Simulation summary

Task: estimate the r2SCAN+rVV10 result for a film of orthorhombic LaScO₃(001) on fcc Ni(110) (remark: this method missed its lab check).
Answer: optical dielectric constant of the film along the surface normal 4.73

Task: estimate the r2SCAN+rVV10 result for a film of cubic C(110) on cubic NiAl(110) (remark: this method missed its lab check).
Answer: optical dielectric constant of the film along the surface normal 5.88